LaRhIn (P-62m) by DFT (PBEsol) => unit-cell volume 202.0 Å³, number of formula units Z 3
Na3ScU2S6 (C2/m) by DFT (r2SCAN) => unit-cell volume 544.6 Å³, number of atoms in the cell 24, volume per atom 22.69 Å³
Ni₃Cu₂Al₅ (P4/mmm) by DFT (PBEsol) => unit-cell volume 122.5 Å³, number of formula units Z 1
HgZnSeTe (R3m) by DFT (PBE) => unit-cell volume (hexagonal axes) 358.7 Å³, number of formula units Z 3
Ti₃Pd₁₂Cd (P4/mmm) by DFT (r2SCAN) => unit-cell volume (Z = 1) 241.0 Å³
Re4Tc (P63/mmc) by DFT (r2SCAN) => unit-cell volume (10 atoms) 146.4 Å³, volume per atom 14.64 Å³
ZrPb₃S₄Se₄ (P3m1) by PBE+D3(BJ) => unit-cell volume (Z = 1) 291.2 Å³, volume per atom 24.27 Å³
Na (C2/m) by EAM (force field) (remark: doubtful: it relaxed to a cell whose proportions differ from the given one's by over 8%) => unit-cell volume (6 atoms) 247.3 Å³
C54 TiGe2 (Fddd) by DFT (r2SCAN) => unit-cell volume 379.5 Å³, number of atoms in the cell 24
PdNi₂Sn (P4/mmm) by r2SCAN+rVV10 => unit-cell volume (4 atoms) 54.38 Å³
Ru₂IrNi (P3m1) by DFT (LDA) => unit-cell volume 50.90 Å³, number of formula units Z 1
Ba2Pd4PBi3 (P4mm) by DFT (PBE) => unit-cell volume 264.2 Å³, number of formula units Z 1